Calculated properties

Formula; Symmetry; Functional; Remark; Result
Hf₂Ga₂C (hafnium gallium carbide); R-3m, No. 166; rMS-RPBEl; -; conventional cell volume (hexagonal axes, 15 atoms) 260.5 Å³
Mg₃Au₂Cu intermetallic; Cmmm, No. 65; r²SCAN+rVV10; -; "conventional cell volume 198.7 Å³; number of atoms in the cell 12"
La₄C₄SO₃; Cm, No. 8; r2SCAN; -; "conventional cell volume 461.4 Å³; number of atoms in the cell 24"
BeCdGeS₃O; P1, No. 1; r2SCAN; -; conventional cell volume (Z = 1) 131.2 Å³
ZrMnPt intermetallic; P4/nmm, No. 129; MS1; not the ground state; conventional cell volume (6 atoms) 105.6 Å³
ZrTe2; P-3m1; r²SCAN+rVV10; -; conventional cell volume (Z = 1) 93.12 Å³
thallous fluoride (TlF); Cmcm, No. 63; rev-vdW-DF2; -; "conventional cell volume 184.6 Å³; number of atoms in the cell 8; volume per atom 23.07 Å³"
Ge2W9O27; Cm; r²SCAN+U; -; "conventional cell volume 1097 Å³; number of formula units Z 2; volume per atom 14.44 Å³"